DFT results

Crystal & Symmetry & Method & Intraband plasma frequency [eV] & RMS Fermi velocity [×10⁵ m/s] & Product of resistivity and mean free path [×10⁻¹⁶ Ω m²] & ω$_{p}$,min [eV] & Largest principal plasma frequency [eV] & Best-axis ρλ [×10⁻¹⁶ Ω m²] \\
\hline
monoclinic In$_{2}$Cs$_{3}$H$_{4}$ & No. 15 & r²SCAN+rVV10 & 1.71 & 4.37 & 74.9 & 0.23 & 2.56 & 33.5 \\